In experiments on Mn3AlC (Pm-3m), the heat capacity is 124.4 J/(mol K) (305.15 K).
Q: What does r²SCAN give for Mn3AlC [Pm-3m]?
A: The molar heat capacity at constant volume at 50 K is 17.0 J/(mol K), the molar heat capacity at constant volume at 100 K is 53.0 J/(mol K), the molar heat capacity at constant volume at 200 K is 88.5 J/(mol K), the molar heat capacity at constant volume at 298 K is 103.5 J/(mol K), the molar heat capacity at constant volume at 600 K is 118.0 J/(mol K) and the molar heat capacity at constant volume at 1000 K is 122.0 J/(mol K).

Task: estimate the r²SCAN result for cubic Gd6Mg23C [Fm-3m, #225].
Answer: ΔE_hull 0.0 meV/atom, E_coh 2.48 eV per atom, D(EF) 0.49 per eV per atom, unenhanced Sommerfeld coefficient γ 35.1 mJ/(mol K²) and mass density 3.47 g/cm^3

Q: What does PBEsol+DMFT give for monoclinic Zr2CoRuSi2 [C2/m, #12]?
A: The Sommerfeld constant is 9.354 mJ/(mol K²).

Q: What does PBEsol+DMFT give for hexagonal Ru3Ga [P63/mmc, #194]?
A: The Sommerfeld constant is 25.036 mJ/(mol K²).

Task: estimate the r²SCAN result for Ce3Mn2N6 [I4/mmm].
Answer: ΔE_hull 0.0 meV/atom, E_coh 5.61 eV per atom, D(EF) 0.18 per eV per atom, unenhanced Sommerfeld coefficient γ 4.6 mJ/(mol K²) and mass density 7.49 g/cm^3

Task: estimate the r²SCAN, harmonic result for tetragonal MgZnS2 [P-4m2, #115].
Answer: band-edge frequency ratio f_upper/f_lower of the first phononic bandgap calculated with r2SCAN (1 if no gap exists) 1.06, zero-point energy (ZPE) calculated with r2SCAN 43.0 meV/atom and vibrational entropy S_vib at 298 K (r2SCAN) 109.2 J/(mol K)

Task: estimate the r²SCAN result for ZrFeAl4 [Pmma].
Answer: ΔE_hull 131 meV/atom, E_coh 4.45 eV per atom, D(EF) 0.34 per eV per atom, unenhanced Sommerfeld coefficient γ 4.86 mJ/(mol K²) and mass density 4.46 g/cm^3

Q: What does PET-MAD, harmonic, at constant volume, on a structure that the potential relaxed and DFT didn't give for orthorhombic Y2Cu2MgS5 [Cmcm, #63]?
A: The constant-volume heat capacity CV at 298 K (MLIP, harmonic approximation) is 229 J/(mol K).